Computed values

SrUVO6 [P312] by r²SCAN+U => basal-plane hole effective mass 22 m₀, c-axis hole effective mass 5.7 m₀
RhTeBr [No. 11], nanosheet, 1 layer by rVV10 (remark: doubtful) => direction-averaged hole mass m_h (harmonic mean) 0.961 m₀
LaUBe26 [No. 209] by r2SCAN => CIELAB lightness L* 73, a* 2, CIELAB b* -1, CIELAB chroma C* 2
TiNbMoIr [No. 216] by r2SCAN => absorption cross section per unit volume of a small sphere in water from 400 to 700 nm 7.2 μm²/μm³, absorption cross section per unit volume of a small sphere in water from 700 to 1350 nm 2.4 μm²/μm³
Sc3AsTe3 [P21/m] by r²SCAN+rVV10 => stiffness matrix element C11 90.5 GPa, stiffness matrix element C12 38.8 GPa, stiffness matrix element C13 20.6 GPa, stiffness matrix element C22 100 GPa, stiffness matrix element C23 21.5 GPa, stiffness matrix element C33 112 GPa
SrAg2TeSe4 [No. 74] by r²SCAN+rVV10 => absorption cross section per unit volume of a small sphere in water from 400 to 700 nm 22 μm²/μm³, absorption cross section per unit volume of a small sphere in water from 700 to 1350 nm 3.5 μm²/μm³
Ba3In2P4 [No. 15] by r²SCAN+rVV10 => modulus of rigidity (G) 23.9 GPa, Young's modulus 61.1 GPa, Poisson coefficient 0.28, crystal density 4.72 g cm⁻³, hydrostatic bulk modulus 45.2 GPa, universal anisotropic index 0.69
V4OF11 [P1] by r²SCAN+U => energy above hull (E_hull) 0.0 meV atom⁻¹, crystal density 3.55 g cm⁻³
rock-salt MgSe [No. 225], at 300 K by r2SCAN => phonon frequency at which cumulative κ_lat reaches 50% of the total 53 cm-1, phonon frequency at which cumulative κ_lat reaches 90% of the total 139 cm-1
Li2PoBr6 [No. 162] by r²SCAN + spin-orbit coupling => spin splitting of the valence band 0.00 meV, valence-band spin-splitting coefficient α 0.00 eV Å, CB split-off energy 1.87 eV, CB spin splitting 0.00 meV, k-linear conduction-band spin-splitting coefficient 0.00 eV Å
Hg2Cd2Se3Te [No. 6] by SevenNet-l3i5 (machine-learned potential) => softest optical mode frequency at q = 0 (negative if unstable) 19.55 cm-1
CaY4Cu5 [No. 123] by r2SCAN => calculated E_gap 0.00 eV
InAl5As5Sb [No. 8], +1.6% uniaxial strain along [010], other dimensions held by HSE06 => calculated E_gap 1.70 eV
BaNiC2 [No. 38] by r²SCAN + spin-orbit coupling (remark: The undoped crystal's own electrons and holes change the coefficient by 10 μV/K or more up to 10¹⁸ per cm³ at 300 K, up to 10²⁰ at 600 K and up to 10²⁰ at 900 K, and the second set's often at heavier doping and lower temperature too. Those values, of which some even have their sign reversed, hang on the gap, and on giving electrons and holes the same relaxation time. r2SCAN usually makes a gap too narrow. HSE06 gives these bands a gap of 0.77 eV) => relaxation-time-normalized electrical conductivity of the undoped crystal parallel to the a axis at room temperature 0.0033 ×10¹⁸ per Ω m s, relaxation-time-normalized electrical conductivity of the undoped crystal parallel to the a axis at 600 K 0.28 ×10¹⁸ per Ω m s, relaxation-time-normalized electrical conductivity of the undoped crystal parallel to the a axis at 900 K 1.6 ×10¹⁸ per Ω m s, intrinsic b-axis conductivity normalised by the relaxation time τ at room temperature 0.0041 ×10¹⁸ per Ω m s, intrinsic b-axis conductivity normalised by the relaxation time τ at 600 K 0.37 ×10¹⁸ per Ω m s, intrinsic b-axis conductivity normalised by the relaxation time τ at 900 K 2.2 ×10¹⁸ per Ω m s
Ag6Mo10O33 [No. 2], Nd-for-Ag substitution, site 2i at 0.16 0.48 0.21 by DD-RSH-CAM (remark: further charges may be stable; 4f levels left out) => ε(2+/+) − E_v 2.98 eV, E_c − ε(2+/+) 1.27 eV
Nb2CoPt [No. 123] by r2SCAN => R(450 nm) 56 %, R(550 nm) 61 %, R(633 nm) 60 %, R(650 nm) 62 %
amorphous Si89B11 (at.%, 2.244 g/cm3) by r²SCAN+rVV10 (remark: a learned potential made the glass) => Cahill–Pohl κ_min at room temperature 1.1 W/(m·K), high-temperature limit of the Cahill-Pohl minimum thermal conductivity 1.3 W/(m·K), longitudinal wave velocity 7.78 km s⁻¹, shear wave velocity 4.56 km s⁻¹
MoPt2 [No. 71] by r²SCAN+rVV10, from the Fermi surface => average plasma frequency 6.06 eV
MgPdIr2O6 [No. 65] by HSE06 => calculated E_gap 0.00 eV
NaNpS2 [No. 141] by r²SCAN shifted to the HSE06 gap => n_⊥c (λ = 589 nm) 2.13, refractive index n_c at 589 nm 2.89
Cd2(SO4)(OH)2 [C2/c], holes by HSE06 + spin-orbit coupling => Seebeck coefficient at 600 K and a carrier concentration of 1e+18 cm⁻³ 718 μV K⁻¹, Seebeck coefficient at 600 K and a carrier concentration of 1e+19 cm⁻³ 520 μV K⁻¹, Seebeck coefficient at 600 K and a carrier concentration of 1e+20 cm⁻³ 324 μV K⁻¹, Seebeck coefficient at 600 K and a carrier concentration of 1e+21 cm⁻³ 145 μV K⁻¹
amorphous Si52Y29K13Ca6 oxide by r²SCAN with HSE06's shift (remark: a learned potential made the glass) => calculated Tauc gap 6.611 eV, index of refraction at 633 nm 1.647
AgCd2AlTe4 [No. 121], Cr-for-Al substitution by r²SCAN+rVV10 with HSE06 band edges => ε(+/0) − E_v 0.35 eV, E_c − ε(+/0) 1.48 eV, ε(0/−) − E_v 1.05 eV, E_c − ε(0/−) 0.78 eV
CaYSeS [No. 160], +3.6% shear strain between [0001] and [1-100] by MACE-MPA-0 (machine-learned potential) => softest optical mode frequency at q = 0 (negative if unstable) 123.5 cm-1